Computed values

Q: What does r2SCAN meta-GGA give for Ga₅RhSc (P4/mmm)?
A: The energy below which phonons contribute half of the electrical resistivity at 77 K is 13 meV.

Task: estimate the r2SCAN meta-GGA result for BiZrMg (P4/nmm).
Answer: energy below which phonons contribute half of the electrical resistivity at 77 K 17 meV